First-principles data

compound; symmetry; method; theoretical Eg^dir [eV]
Ga₂Al₅As₂Sb₅; R3m; revTPSS; 0.491